First-principles data

HSE06 hybrid DFT run on orthorhombic InLaOSe2 (110) surface [Aem2], 5.3 Å thick film finished: theoretical Eg = 2.86 eV
HSE06 hybrid DFT run on triclinic Ta8Sr20O39 [P1] finished: theoretical Eg = 0.00 eV
HISS+SOC run on orthorhombic HgMgTe2 (100) surface [Pmn21], 6.9 Å thick film finished: theoretical Eg = 2.36 eV
DFT (PBEsol) run on rhombohedral LaLiSe2 [R-3m] finished: theoretical Eg = 1.58 eV
r2SCANh run on tetragonal Hg2Cd2MgTe5 [I-4m2], uniaxial [001] strain of +2%, laterally clamped finished: theoretical Eg = 0.99 eV
TASK run on trigonal Zn2Sc2O5 [P-3m1] finished: theoretical Eg = 4.01 eV
r2SCAN0 run on hexagonal Ag2Sr2PAs [P-6m2], under 2 GPa pressure finished: theoretical Eg = 1.68 eV
r2SCAN+U+rVV10 run on CoFeBr6 [C2/m] finished: theoretical Eg = 0.45 eV